NiRe2O8·4H2O in P-1 | HSE06 | calculated Eg^dir: 4.84 eV | calculated SOC-corrected band gap: 4.68 eV
tetragonal Al4CON2 in No. 121 | HSE06 | calculated Eg^dir: 3.60 eV
rhombohedral AlTlNa2F6 in No. 146 | HSE06 | calculated Eg^dir: 6.24 eV | calculated SOC-corrected band gap: 5.87 eV | calculated smallest same-k valence-to-conduction gap with SOC: 6.02 eV
TlMgSbTe3 in P21/m | r2SCAN+rVV10 | calculated Eg^dir: 1.10 eV | calculated SOC-corrected band gap: 0.83 eV
Cs2ScPu3O12 in R-3m | HSE06 | calculated Eg^dir: 2.48 eV
tetragonal In2SeS2 in No. 109 | GW (G0W0@r2SCAN) | calculated Eg^dir: 3.21 eV | quasiparticle residue at the top of the valence band: 0.76 | Z(CBM): 0.80 | calculated SOC-corrected band gap: 3.16 eV | calculated smallest same-k valence-to-conduction gap with SOC: 3.16 eV
orthorhombic AgAsS2 in No. 62 | HSE06+D3 | calculated Eg^dir: 1.98 eV | density: 5.01 g/cm3 | ΔE vs. competing phases: 54 meV atom⁻¹ [experiment: AgAsS2 (phase not stated): smallest direct gap 2.14 eV (293 K, photoconductivity spectral maximum); AgAsS2 (smithite, C2/c): density 4.88 g/cm³]
tetragonal CrKF3 | r2SCAN+U | calculated Eg^dir: 2.04 eV